First-principles data

## C32H22O2 (P2_1/c), at p = 2 GPa
r2SCAN+D3(BJ) results
orientationally averaged effective hole mass (harmonic average): 0.616 m_0